crystal, symmetry, theory, density of states at the Fermi energy [per eV per atom]
Mg2Cu, I4/mcm, r²SCAN, 0.33